DFT results

BaMg4Ga2 (Cmmm) by DFT-r2SCAN → elastic constant C11 79.8 GPa, elastic constant C12 29.5 GPa, elastic constant C13 15.5 GPa, elastic constant C22 53.2 GPa, elastic constant C23 30.1 GPa, elastic constant C33 79.1 GPa
HfPdAuIn (F-43m) by DFT-r2SCAN → elastic constant C11 160 GPa, elastic constant C12 150 GPa, elastic constant C44 68.8 GPa
Ca2IrGa3 (P63/mmc) by DFT-r2SCAN → elastic constant C11 138 GPa, elastic constant C12 42.0 GPa, elastic constant C13 52.4 GPa, elastic constant C33 207 GPa, elastic constant C44 66.8 GPa
MnCu3 (Pm-3m) by DFT-r2SCAN → elastic constant C11 172 GPa, elastic constant C12 119 GPa, elastic constant C44 84.8 GPa